Calculated properties

| formula | symmetry | method | unit-cell volume (hexagonal axes) [Å³] | number of atoms in the cell |
|---|---|---|---|---|
| Pd3AuBi8 | R-3 | r2SCAN+rVV10 | 936.7 | 36 |